r²SCAN run on ordered PbSe1.5S0.5 (Fmm2, orthorhombic) finished: ΔEf = -0.41 eV/atom
HSE06 run on Sc2N3 (P-3m1, trigonal) (remark: doubtful: it includes the strain energy of another functional's geometry) finished: ΔEf = -0.37 eV/atom
r²SCAN run on MnCaSi (P4/nmm, tetragonal) finished: ΔEf = -0.52 eV/atom
r2SCAN+U run on CrK2RbF8 (P2/m, monoclinic) finished: ΔEf = -2.73 eV/atom
r²SCAN run on MgLiF3 (R3c, rhombohedral) finished: ΔEf = -3.56 eV/atom
r²SCAN run on BAl3SbAs3 (P3m1, trigonal) finished: ΔEf = -0.16 eV/atom
PBEsol run on Cu4NiCo5 (P3m1, trigonal) finished: ΔEf = 0.08 eV/atom
r²SCAN run on K2AgF4 (Cmce) finished: ΔEf = -2.29 eV/atom
r2SCAN+rVV10 run on Mg3Al2Se6 (R3) finished: ΔEf = -1.22 eV/atom
revPBE run on spinel Rh2CuS4 (Fd-3m, cubic) finished: ΔEf = -0.38 eV/atom
PBEsol+D3(BJ) run on In8Mg (I4/mmm, tetragonal) finished: ΔEf = -0.02 eV/atom
r²SCAN run on CaAgP (F-43m) finished: ΔEf = -0.78 eV/atom